crystal, symmetry, system, functional, remark, result
In(SeO3)(OH), P-1, "O vacancy, site 2i at 0.14 0.16 0.71", DD-RSH-CAM, -, E(2+/+) - E_VBM 2.32 eV; E_CBM - E(2+/+) 4.56 eV; E(+/0) - E_VBM 3.62 eV; E_CBM - E(+/0) 3.27 eV
L12 Ni3Sn, "Pm-3m, cubic", "neutral nickel vacancy, in the nickel-rich limit", r2SCAN, -, formation energy 0.99 eV
ferric titanate, "C2/c, monoclinic", at T = 300 K, r²SCAN+U, -, frequency ω at which the normalized cumulative κL of 100 nm grains reaches 50% 98 1/cm; frequency ω at which the normalized cumulative κL of 100 nm grains reaches 90% 286 1/cm
CoMg2O8Ta2, "C2/c, monoclinic", at T = 300 K, r²SCAN+U, -, phonon frequency below which 50% of the heat is carried 57 1/cm; phonon frequency below which 90% of the heat is carried 263 1/cm
CaCu5(10-11) surface, "P6/mmm, hexagonal", terminated by a half-occupied layer of Cu over Cu and Cu, r2SCAN, -, electron work function 4.20 eV
Y2AuAl6Ge4, R-3m, -, r2SCAN, -, occupation n_4s per Ge atom 1.3; normalized first moment of the occupied Ge 4s projected density of states about EF -9.60 eV; occupation n_4p per Ge atom 3.2; normalized first moment of the occupied Ge 4p projected density of states about EF -3.61 eV
BaIn2Rh2, "P4/nmm, tetragonal", -, r2SCAN, "metallic, and in good metals electrons carry most of the heat", "B/G 3.92; vl 3.66 km s⁻¹; vt 1.60 km s⁻¹; vm 1.80 km s⁻¹; θD 187 K; κph,min 0.46 W/m·K"
OPtTi3, "Cmcm, orthorhombic", -, r2SCAN, -, Ti 3d PDOS at EF (states/eV/Ti atom) 0.94; Pt 5d PDOS at EF (states/eV/Pt atom) 0.29; O 2p PDOS at EF (states/eV/O atom) 0.044
P4W, "C2/c, monoclinic", -, r2SCAN, -, mean atomic volume 16.3 Å³ per atom
Ti3Rh5 contact on AlN(0001), -, -, r²SCAN with HSE06 band edges, this method failed its lab check, Schottky barrier height for electrons 2.79 eV; Schottky barrier height for holes 2.82 eV
CaPt0.25Ir0.75O3, "Cmcm, orthorhombic", substitutionally disordered alloy, r2SCAN, -, heat of mixing 1.2 meV per atom; regular-solution interaction parameter 0.033 eV per shared site; crystallographic density Dx 8.23 g/cm^3; relative volume of mixing ΔV_mix/V_Vegard 0.1 %
TmOI, P4/nmm, "Eu on Tm's site, in the growth that favours it most", r²SCAN+rVV10 with HSE06 band edges, -, ΔEf(q = 0) with the Fermi energy at the VBM 0.69 eV; ΔEf(q = -1) with the Fermi energy at the VBM 2.65 eV